DFT results

compound  symmetry  theory  result
SrCa3As2H2  Fmmm  DFT (PBEsol)  cell volume V 717.2 Å³; number of formula units Z 4
rutile MoO2  P42/mnm  PET-OMat-S (machine-learned potential)  cell volume V 71.92 Å³; number of formula units Z 2
V₆NiPd  Pm3̄, #200  OFR2  cell volume V 103.4 Å³; number of atoms in the cell 8; volume per atom 12.93 Å³
tetragonal CsO2  I4/mmm  AM05  cell volume V 141.8 Å³; number of atoms in the cell 6
KV₂O₄(IO₃)₃  Ima2, #46  revTPSS  cell volume V (76 atoms) 1148 Å³
Y₂Co₃Ru₃B₄  P2/m, #10  r2SCAN meta-GGA  cell volume V 144.1 Å³; number of atoms in the cell 12; volume per atom 12.01 Å³
CrAu₂Pd  P4/mmm, #123  BEEF-vdW  cell volume V 68.38 Å³; number of atoms in the cell 4; volume per atom 17.09 Å³
Zr2Ru3Sn  P-3m1  DFT (PBEsol)  cell volume V (Z = 1) 99.35 Å³
Pb₃GeTe₄  P4/mmm, #123  SevenNet-0 (machine-learned potential)  cell volume V 268.0 Å³; number of formula units Z 1
CsMgIrCl₆  P312, #149  r2SCAN meta-GGA  cell volume V 271.4 Å³; number of atoms in the cell 9
MgCdTeS  Pm, #6  B1WC  cell volume V 225.3 Å³; number of formula units Z 2
olivine-type MgAl₂S₄  -  r²SCAN+rVV10  cell volume V (28 atoms) 530.6 Å³
BaPd2Al2  I4/mmm  r2SCAN meta-GGA  cell volume V (10 atoms) 219.5 Å³; volume per atom 21.95 Å³
Ba₄SrAu₂S₇O  Cm, #8  DFT (PBEsol)  cell volume V (30 atoms) 762.6 Å³
rock-salt BaS  Fm3̄m, #225  r2SCAN meta-GGA  cell volume V 267.1 Å³; number of atoms in the cell 8
W2S3Se  P3m1  PBE+D3(BJ)  cell volume V 108.0 Å³; number of atoms in the cell 6
Zn₂Cu  P4/nmm, #129  HISS  cell volume V (6 atoms) 81.51 Å³
YScPdCu  Amm2, #38  r2SCAN meta-GGA  cell volume V 160.7 Å³; number of formula units Z 2; volume per atom 20.08 Å³
type-I clathrate Ba₄Cu₃Ge₂₀  -  HSE06 hybrid DFT  cell volume V (54 atoms) 1231 Å³
V2CuGa  P21/m  MACE-MPA-0 (machine-learned potential)  cell volume V (8 atoms) 106.8 Å³
Rb₂CdSiO₄  I4̄, #82  r2SCAN meta-GGA  cell volume V 271.7 Å³; number of atoms in the cell 16
HfGeSi₄N₈  R3m, #160  GFN1-xTB (tight binding)  cell volume V (hexagonal axes) 405.7 Å³; number of atoms in the cell 42
CrZrN₂  P4/mmm, #123  DFT (PBE)  cell volume V 43.58 Å³; number of formula units Z 1
SnZrSi₂O₇  C2, #5  HSE06 hybrid DFT  cell volume V (22 atoms) 281.9 Å³